DFT results

With r2SCAN, we obtain for the neutral Ir vacancy (14-fold site) in AlIr5Mg2B2 (#127) (cell size N_atoms = 40) a maximum atomic displacement in the host lattice of 0.102 Å.